Calculated properties

SrPd4Au2 [I4/mmm] was studied in r2SCAN meta-GGA, where its Pd 4d orbital occupancy per atom equals 9.5, its band center ε_4d − EF of occupied Pd states equals -2.03 eV, its Au 5d orbital occupancy per atom equals 9.7 and its band center ε_5d − EF of occupied Au states equals -4.18 eV.
Within r2SCAN meta-GGA, zinc(II) sulfate (ZnSO₄) [F-43m] is found to have a Zn 3d orbital occupancy per atom of 9.9, an occupied Zn 3d band center relative to the valence band maximum of -3.75 eV, a S 3p orbital occupancy per atom of 1.2, an occupied S 3p band center relative to the valence band maximum of -6.05 eV, an O 2p orbital occupancy per atom of 5.1 and an occupied O 2p band center relative to the valence band maximum of -2.75 eV.
AgRhSe₄ [P2/m] was studied in r2SCAN meta-GGA, where its Ag 4d orbital occupancy per atom equals 9.5, its band center ε_4d − EF of occupied Ag states equals -4.97 eV, its Rh 4d orbital occupancy per atom equals 7.9, its band center ε_4d − EF of occupied Rh states equals -2.90 eV, its Se 4p orbital occupancy per atom equals 4.3 and its band center ε_4p − EF of occupied Se states equals -3.41 eV.
Hf₄Pd₁₅Al [P4/mmm] was studied in r2SCAN meta-GGA, where its Hf 5d orbital occupancy per atom equals 2.7, its band center ε_5d − EF of occupied Hf states equals -3.47 eV, its Pd 4d orbital occupancy per atom equals 9.3, its band center ε_4d − EF of occupied Pd states equals -3.36 eV, its Al 3p orbital occupancy per atom equals 1.9 and its band center ε_3p − EF of occupied Al states equals -4.00 eV.
Within r2SCAN meta-GGA, CdP₄O₁₁ [P-1] is found to have a Cd 4d orbital occupancy per atom of 10, an occupied Cd 4d band center relative to the valence band maximum of -5.21 eV, a P 3p orbital occupancy per atom of 1.1, an occupied P 3p band center relative to the valence band maximum of -6.05 eV, an O 2p orbital occupancy per atom of 4.9 and an occupied O 2p band center relative to the valence band maximum of -3.20 eV.
Within r2SCAN meta-GGA, RuRhIn₂ [P4/mmm] is found to have an In 5p orbital occupancy per atom of 2.0 and a band center ε_5p − EF of occupied In states of -3.74 eV.
Within r2SCAN meta-GGA, Ba3H2As4O14 [C2/c] is found to have an As 4p orbital occupancy per atom of 1.2, an occupied As 4p band center relative to the valence band maximum of -4.25 eV, an O 2p orbital occupancy per atom of 5.0 and an occupied O 2p band center relative to the valence band maximum of -2.04 eV.
Within r2SCAN+rVV10, Cs₂Pd₂UTe₄ [C2/m] is found to have a Cs 5p orbital occupancy per atom of 6.0, a band center ε_5p − EF of occupied Cs states of -9.37 eV, a Pd 4d orbital occupancy per atom of 9.4, a band center ε_4d − EF of occupied Pd states of -2.61 eV, a U 6d orbital occupancy per atom of 2.7 and a U 5f orbital occupancy per atom of 2.9.
Within r2SCAN meta-GGA, Ta₃In [P4/mmm] is found to have a Ta 5d orbital occupancy per atom of 4.0, a band center ε_5d − EF of occupied Ta states of -2.10 eV, an In 5s orbital occupancy per atom of 1.0, a band center ε_5s − EF of occupied In states of -6.70 eV, an In 5p orbital occupancy per atom of 2.5 and a band center ε_5p − EF of occupied In states of -3.16 eV.
Mo₄Fe₂Si₅ [Ibam] was studied in r2SCAN meta-GGA, where its Mo 4d orbital occupancy per atom equals 5.5, its band center ε_4d − EF of occupied Mo states equals -2.93 eV, its Fe 3d orbital occupancy per atom equals 6.9, its band center ε_3d − EF of occupied Fe states equals -2.95 eV, its Si 3p orbital occupancy per atom equals 2.8 and its band center ε_3p − EF of occupied Si states equals -4.60 eV.
Within r2SCAN meta-GGA, V₅S₄ [I4/m] is found to have a V 3d orbital occupancy per atom of 4.0, a band center ε_3d − EF of occupied V states of -2.27 eV, a S 3p orbital occupancy per atom of 4.6 and a band center ε_3p − EF of occupied S states of -5.43 eV.
GeTeCl₂ [Pnna] was studied in r2SCAN+rVV10, where its Ge 4s orbital occupancy per atom equals 1.3, its occupied Ge 4s band center relative to the valence band maximum equals -9.86 eV, its Ge 4p orbital occupancy per atom equals 2.2, its Te 5s orbital occupancy per atom equals 1.8, its occupied Te 5s band center relative to the valence band maximum equals -10.46 eV and its Te 5p orbital occupancy per atom equals 4.1.